First-principles data

Compound, Symmetry, Method, Bare plasma frequency ωpl [eV], Fermi-surface rms average of vF [×10⁵ m/s], ρ0 × λ [×10⁻¹⁶ Ω m²], Lowest Drude plasma frequency [eV], Drude plasma energy (maximum over directions) [eV], Best-axis ρλ [×10⁻¹⁶ Ω m²]
CuAuZn4, C2/m, r²SCAN, 8.42, 13.2, 9.45, 7.99, 8.90, 8.56
Ta3Nb2W4, C2/m, r²SCAN, 6.38, 5.86, 7.86, 5.55, 7.25, 6.11
NdRhSi3, I4mm, r²SCAN, 4.29, 6.16, 17.7, 3.82, 4.51, 16.6
ordered AgGa0.25Al1.75, P-3m1, r²SCAN, 6.68, 9.41, 11.6, 4.86, 7.43, 9.68